First-principles data

[r2SCAN] Mg2Hf2Zr [I4/mmm]: avg. Bader vol. (Mg) = 12.8 Å3, avg. Bader vol. (Hf) = 33.6 Å3, avg. Bader vol. (Zr) = 18.9 Å3